r²SCAN+U gives Sr3Ca5Mn5Ti3O24 (P1) a modulus of rigidity (G) of 108 GPa, a tensile modulus of 272 GPa, a Poisson coefficient of 0.26, a mass per unit volume of 4.81 g/cm3, an inverse volume compressibility of 188 GPa and a Ranganathan–Ostoja-Starzewski anisotropy index of 0.04.

r2SCAN predicts that Sr2IrZn6 (P-3m1) has a modulus of rigidity (G) of 24.8 GPa, a tensile modulus of 64.8 GPa, a Poisson coefficient of 0.31, a mass per unit volume of 7.20 g/cm3, an inverse volume compressibility of 53.6 GPa and a Ranganathan–Ostoja-Starzewski anisotropy index of 1.6.

r2SCAN gives Hf4Bi2AsP (P-3m1) a modulus of rigidity (G) of 62.6 GPa, a tensile modulus of 159 GPa, a Poisson coefficient of 0.27, a mass per unit volume of 11.8 g/cm3, an inverse volume compressibility of 116 GPa and a Ranganathan–Ostoja-Starzewski anisotropy index of 0.92.

r²SCAN+rVV10 gives cobalt(III) oxyhydroxide (Pmn21) a modulus of rigidity (G) of 154 GPa and a tensile modulus of 380 GPa.

r2SCAN predicts that ordered Hf0.5Zr0.5O2 (I41md) (spin-unpolarized) has a modulus of rigidity (G) of 103 GPa and a tensile modulus of 268 GPa.

r2SCAN predicts that CaY2HfO6 (R3) has a modulus of rigidity (G) of 66.4 GPa, a tensile modulus of 172 GPa, a Poisson coefficient of 0.30, a mass per unit volume of 5.86 g/cm3, an inverse volume compressibility of 138 GPa and a Ranganathan–Ostoja-Starzewski anisotropy index of 0.25.

r2SCAN predicts that Fe2PdAl2B2 (Cmmm) has a modulus of rigidity (G) of 110 GPa and a tensile modulus of 280 GPa.

r2SCAN predicts that Ti2TaIr (Ama2) has a modulus of rigidity (G) of 77.0 GPa, a tensile modulus of 205 GPa, a Poisson coefficient of 0.33, a mass per unit volume of 12.2 g/cm3, an inverse volume compressibility of 205 GPa and a Ranganathan–Ostoja-Starzewski anisotropy index of 0.38.

r2SCAN gives Ca2Rh4Ge3Sb (P-4m2) a modulus of rigidity (G) of 37.6 GPa, a tensile modulus of 102 GPa, a Poisson coefficient of 0.36, a mass per unit volume of 7.41 g/cm3, an inverse volume compressibility of 122 GPa and a Ranganathan–Ostoja-Starzewski anisotropy index of 0.14.

r2SCAN gives AgCu2TaS4 (P-42m) a modulus of rigidity (G) of 19.6 GPa, a tensile modulus of 49.6 GPa, a Poisson coefficient of 0.26, a mass per unit volume of 4.93 g/cm3, an inverse volume compressibility of 34.7 GPa and a Ranganathan–Ostoja-Starzewski anisotropy index of 1.4.

r2SCAN predicts that ScTiPd4Al2 (P4/mmm) has a modulus of rigidity (G) of 44.9 GPa, a tensile modulus of 123 GPa, a Poisson coefficient of 0.37, a mass per unit volume of 7.69 g/cm3, an inverse volume compressibility of 155 GPa and a Ranganathan–Ostoja-Starzewski anisotropy index of 0.83.

As measured, Mn(HSO4)2 (P21/c) has a density of 2.389 g/cm³ (298 K, pycnometry). r²SCAN+U gives manganese(II) bisulfate (P21/c) a modulus of rigidity (G) of 17.3 GPa, a tensile modulus of 43.8 GPa, a Poisson coefficient of 0.27, a mass per unit volume of 2.63 g/cm3, an inverse volume compressibility of 26.2 GPa and a Ranganathan–Ostoja-Starzewski anisotropy index of 1.2.

r²SCAN+U predicts that Na4Cu3FeO8 (P-1) has a modulus of rigidity (G) of 53 GPa and a tensile modulus of 132 GPa.

r2SCAN gives TaPd (P4/nmm) a modulus of rigidity (G) of 78.3 GPa, a tensile modulus of 210 GPa, a Poisson coefficient of 0.34, a mass per unit volume of 14.6 g/cm3, an inverse volume compressibility of 221 GPa and a Ranganathan–Ostoja-Starzewski anisotropy index of 1.8.

r2SCAN predicts that Ti6PdBi (Pm-3) has a modulus of rigidity (G) of 64.0 GPa, a tensile modulus of 162 GPa, a Poisson coefficient of 0.27, a mass per unit volume of 7.25 g/cm3, an inverse volume compressibility of 118 GPa and a Ranganathan–Ostoja-Starzewski anisotropy index of 0.12.

r2SCAN predicts that LaRhCuP2 (I-4m2) has a modulus of rigidity (G) of 64.0 GPa, a tensile modulus of 164 GPa, a Poisson coefficient of 0.28, a mass per unit volume of 7.34 g/cm3, an inverse volume compressibility of 124 GPa and a Ranganathan–Ostoja-Starzewski anisotropy index of 0.39.

r2SCAN gives ScTiAu6 (Pmm2) a modulus of rigidity (G) of 46.3 GPa, a tensile modulus of 126 GPa, a Poisson coefficient of 0.36, a mass per unit volume of 15.2 g/cm3, an inverse volume compressibility of 148 GPa and a Ranganathan–Ostoja-Starzewski anisotropy index of 0.39.

r²SCAN+rVV10 gives ordered GeSe0.5S0.5 (P21/m) a modulus of rigidity (G) of 22 GPa and a tensile modulus of 52 GPa.

r2SCAN gives HfNbIn2 (P4/mmm) a modulus of rigidity (G) of 55.1 GPa, a tensile modulus of 144 GPa, a Poisson coefficient of 0.30, a mass per unit volume of 10.2 g/cm3, an inverse volume compressibility of 121 GPa and a Ranganathan–Ostoja-Starzewski anisotropy index of 2.5.

r2SCAN gives Na2Al(OH)4Cl (P4/nmm) a modulus of rigidity (G) of 18.9 GPa, a tensile modulus of 48.0 GPa, a Poisson coefficient of 0.27, a mass per unit volume of 2.08 g/cm3, an inverse volume compressibility of 35.1 GPa and a Ranganathan–Ostoja-Starzewski anisotropy index of 0.42.

r²SCAN+rVV10 gives La4Bi2O (I4/mmm) a modulus of rigidity (G) of 29.9 GPa, a tensile modulus of 77.8 GPa, a Poisson coefficient of 0.30, a mass per unit volume of 7.90 g/cm3, an inverse volume compressibility of 63.1 GPa and a Ranganathan–Ostoja-Starzewski anisotropy index of 0.62.

r²SCAN+U predicts that MnSb2O4 (P42/mbc) has a modulus of rigidity (G) of 17 GPa and a tensile modulus of 46 GPa.

r2SCAN predicts that BaZr(BO3)2 (R-3c) has a modulus of rigidity (G) of 35.9 GPa, a tensile modulus of 95.8 GPa, a Poisson coefficient of 0.34, a mass per unit volume of 4.37 g/cm3, an inverse volume compressibility of 85.8 GPa and a Ranganathan–Ostoja-Starzewski anisotropy index of 3.5.

r2SCAN predicts that Mg3NiO4 (Pm-3m) has a modulus of rigidity (G) of 130 GPa and a tensile modulus of 314 GPa.